Simulation summary

## trigonal MoZnInF6 (P312)
HSE06 results
volume of the unit cell: 159.1 Å³
number of atoms in the cell: 9

## trigonal Hf2TiC2N (P-3m1)
PET-OMAD-S (machine-learned potential) results
volume of the unit cell (Z = 1): 67.44 Å³
volume per atom: 11.24 Å³

## orthorhombic TiTaSi4 (F222)
r2SCAN results
volume of the unit cell (24 atoms): 341.2 Å³

## Ge3SnC4 (P-6m2)
r2SCAN+rVV10 results
volume of the unit cell: 133.0 Å³
number of formula units Z: 1
volume per atom: 16.63 Å³

## tetragonal Nb2V2Si4As3P (I4mm)
PET-OMat-S (machine-learned potential) results
volume of the unit cell: 364.7 Å³
number of formula units Z: 2
volume per atom: 15.20 Å³

## orthorhombic YSbO2S (Pnma)
HSE06+D3 results
volume of the unit cell (20 atoms): 340.8 Å³
volume per atom: 17.04 Å³

## hexagonal TiW2C3 (P63/mmc)
r2SCAN results
volume of the unit cell: 123.5 Å³
number of formula units Z: 2

## monoclinic Ga4TeSe2S (Pm)
MACE-MPA-0+D3(BJ) (machine-learned potential) results
volume of the unit cell: 202.1 Å³
number of formula units Z: 1